First-principles data

According to r²SCAN+rVV10, Ag4TiTe4 in I-42m has a vibrational contribution to the free energy at 50 K of 19 meV per atom, a vibrational contribution to the free energy at 100 K of 11 meV per atom, a vibrational contribution to the free energy at 200 K of -20 meV per atom, a vibrational contribution to the free energy at 298 K of -62 meV per atom, a vibrational contribution to the free energy at 600 K of -236 meV per atom and a vibrational contribution to the free energy at 1000 K of -525 meV per atom.
According to r²SCAN, pyrochlore Lu₂Sn₂O₇ has a vibrational contribution to the free energy at 50 K of 64 meV per atom, a vibrational contribution to the free energy at 100 K of 62 meV per atom, a vibrational contribution to the free energy at 200 K of 51 meV per atom, a vibrational contribution to the free energy at 298 K of 33 meV per atom, a vibrational contribution to the free energy at 600 K of -60 meV per atom and a vibrational contribution to the free energy at 1000 K of -238 meV per atom.
At the r²SCAN level, As1 Ga1 O6 Sn1 in P-31c shows a vibrational contribution to the free energy at 50 K of 79 meV per atom, a vibrational contribution to the free energy at 100 K of 78 meV per atom, a vibrational contribution to the free energy at 200 K of 72 meV per atom, a vibrational contribution to the free energy at 298 K of 60 meV per atom, a vibrational contribution to the free energy at 600 K of -11 meV per atom and a vibrational contribution to the free energy at 1000 K of -158 meV per atom.
At the r²SCAN+U level, Ni2 O7 Sc2 in Fd-3m shows a vibrational contribution to the free energy at 50 K of 79 meV per atom, a vibrational contribution to the free energy at 100 K of 78 meV per atom, a vibrational contribution to the free energy at 200 K of 73 meV per atom, a vibrational contribution to the free energy at 298 K of 61 meV per atom, a vibrational contribution to the free energy at 600 K of -8 meV per atom and a vibrational contribution to the free energy at 1000 K of -153 meV per atom.
According to r²SCAN+rVV10, Ba1 F10 Se2 in C2/c has a vibrational contribution to the free energy at 50 K of 51 meV per atom, a vibrational contribution to the free energy at 100 K of 47 meV per atom, a vibrational contribution to the free energy at 200 K of 33 meV per atom, a vibrational contribution to the free energy at 298 K of 10 meV per atom, a vibrational contribution to the free energy at 600 K of -100 meV per atom and a vibrational contribution to the free energy at 1000 K of -303 meV per atom.
According to r²SCAN, NaOsO3 in Pnma has a vibrational contribution to the free energy at 50 K of 64 meV per atom, a vibrational contribution to the free energy at 100 K of 62 meV per atom, a vibrational contribution to the free energy at 200 K of 54 meV per atom, a vibrational contribution to the free energy at 298 K of 37 meV per atom, a vibrational contribution to the free energy at 600 K of -51 meV per atom and a vibrational contribution to the free energy at 1000 K of -223 meV per atom.
At the r²SCAN+U level, Cr1 O3 Sm1 in Pnma shows a vibrational contribution to the free energy at 50 K of 66 meV per atom, a vibrational contribution to the free energy at 100 K of 65 meV per atom, a vibrational contribution to the free energy at 200 K of 57 meV per atom, a vibrational contribution to the free energy at 298 K of 41 meV per atom, a vibrational contribution to the free energy at 600 K of -42 meV per atom and a vibrational contribution to the free energy at 1000 K of -209 meV per atom.
According to r²SCAN, LiH2C5O4 in P-1 has a vibrational contribution to the free energy at 50 K of 161 meV per atom, a vibrational contribution to the free energy at 100 K of 160 meV per atom, a vibrational contribution to the free energy at 200 K of 154 meV per atom, a vibrational contribution to the free energy at 298 K of 144 meV per atom, a vibrational contribution to the free energy at 600 K of 92 meV per atom and a vibrational contribution to the free energy at 1000 K of -20 meV per atom.
At the r²SCAN level, In1 O4 Ta1 in Pnc2 shows a vibrational contribution to the free energy at 50 K of 67 meV per atom, a vibrational contribution to the free energy at 100 K of 66 meV per atom, a vibrational contribution to the free energy at 200 K of 57 meV per atom, a vibrational contribution to the free energy at 298 K of 40 meV per atom, a vibrational contribution to the free energy at 600 K of -46 meV per atom and a vibrational contribution to the free energy at 1000 K of -215 meV per atom.
At the r²SCAN level, SrPt2O6 in P-31m shows a vibrational contribution to the free energy at 50 K of 66 meV per atom, a vibrational contribution to the free energy at 100 K of 63 meV per atom, a vibrational contribution to the free energy at 200 K of 53 meV per atom, a vibrational contribution to the free energy at 298 K of 34 meV per atom, a vibrational contribution to the free energy at 600 K of -57 meV per atom and a vibrational contribution to the free energy at 1000 K of -234 meV per atom.
According to r²SCAN, ordered AgBSe₀.₅S₁.₅ in C2 has a vibrational contribution to the free energy at 50 K of 52 meV per atom, a vibrational contribution to the free energy at 100 K of 48 meV per atom, a vibrational contribution to the free energy at 200 K of 32 meV per atom, a vibrational contribution to the free energy at 298 K of 8 meV per atom, a vibrational contribution to the free energy at 600 K of -106 meV per atom and a vibrational contribution to the free energy at 1000 K of -313 meV per atom.
According to r²SCAN, SrGe4O9 in P321 has a vibrational contribution to the free energy at 50 K of 76 meV per atom, a vibrational contribution to the free energy at 100 K of 74 meV per atom, a vibrational contribution to the free energy at 200 K of 65 meV per atom, a vibrational contribution to the free energy at 298 K of 49 meV per atom, a vibrational contribution to the free energy at 600 K of -34 meV per atom and a vibrational contribution to the free energy at 1000 K of -198 meV per atom.